Simulation summary

| formula | space group | functional | result |
|---|---|---|---|
| PNO2Cl6 | C2/m | rVV10 | unit cell volume (Z = 2) 421.6 Å³ |
| Yb$_{2}$Pb | No. 194 | DFT (r2SCAN) | unit cell volume 174.5 Å³; number of atoms in the cell 6 |
| PrScSiO$_{5}$ | No. 15 | DFT (r2SCAN) | unit cell volume 846.1 Å³; number of atoms in the cell 64 |
| ordered Hg$_{0.2}$Cd$_{0.8}$Te | No. 160 | HSE06+D3 | unit cell volume (hexagonal axes) 1005 Å³; number of atoms in the cell 30; volume per atom 33.51 Å³ |
| (PBr$_{3}$)(P$_{4}$O$_{9}$) | No. 160 | r²SCAN+D3 | unit cell volume (hexagonal axes) 1006 Å³; number of atoms in the cell 51; volume per atom 19.72 Å³ |
| NbVMn | No. 74 | DFT (r2SCAN) | unit cell volume (12 atoms) 173.9 Å³ |
| AgCu$_{2}$In | No. 40 | DFT (r2SCAN) | unit cell volume 246.9 Å³; number of formula units Z 4; volume per atom 15.43 Å³ |
| LuCrO4 | I41/amd | DFT-PBEsol | unit cell volume (Z = 4) 300.7 Å³; volume per atom 12.53 Å³ |
| triclinic C12H12Cl4AuN2 | P-1, #2 | rVV10 | unit cell volume 362.0 Å³; number of atoms in the cell 31 |
| HoMn$_{6}$S$_{8}$ | No. 1 | DFT-PBE | unit cell volume 238.7 Å³; number of formula units Z 1; volume per atom 15.91 Å³ |
| delta-titanium hydride | No. 225 | DFT (LDA) | unit cell volume 81.88 Å³; number of atoms in the cell 12 |
| InAl3Sb2As2 | R3m | DFT (LDA) | unit cell volume (hexagonal axes, 24 atoms) 642.9 Å³; volume per atom 26.79 Å³ |
| CaNi4O8 | R-3m | DFT (r2SCAN) | unit cell volume (hexagonal axes, 39 atoms) 462.5 Å³ |
| Ba$_{6}$AlSnSb | No. 174 | DFT-PBEsol | unit cell volume (9 atoms) 369.1 Å³ |
| W$_{5}$AuBi | No. 156 | DFT (r2SCAN) | unit cell volume 1441 Å³; number of formula units Z 11 |
| RbNaHgF$_{6}$ | No. 149 | DFT (r2SCAN) | unit cell volume 174.2 Å³; number of atoms in the cell 9; volume per atom 19.35 Å³ |
| TiCuGaAl | No. 47 | PET-OMAD-S (machine-learned potential) | unit cell volume (Z = 1) 56.56 Å³ |
| PbVO$_{3}$Cl | No. 62 | DFT (LDA) | unit cell volume (24 atoms) 355.9 Å³ |
| Zr$_{4}$MoSiB$_{2}$ | No. 140 | DFT (r2SCAN) | unit cell volume (32 atoms) 518.1 Å³ |
| Hg5S2Se3 | R3m | PBEsol0+SOC | unit cell volume (hexagonal axes, 30 atoms) 798.7 Å³ |
| TaNbMo | No. 156 | MACE-MPA-0 (machine-learned potential) | unit cell volume (3 atoms) 51.78 Å³ |
| InGa$_{2}$BP$_{4}$ | No. 156 | DFT-PBE | unit cell volume (8 atoms) 158.4 Å³ |
| cesium silver indium chloride double perovskite | No. 225 | PBE+D3(BJ) | unit cell volume 1160 Å³; number of formula units Z 4; volume per atom 29.00 Å³ |
| Mg$_{2}$CdZnS$_{4}$ | No. 121 | r²SCAN+rVV10 | unit cell volume 355.0 Å³; number of formula units Z 2; volume per atom 22.19 Å³ |